Calculated properties

When MgPd14Al (space group P4/mmm) is calculated with DFT-r2SCAN, the dNN(Pd–Al) is 2.72 Å, the nearest-neighbour Pd–Pd distance is 2.73 Å and the dNN(Mg–Pd) is 2.74 Å.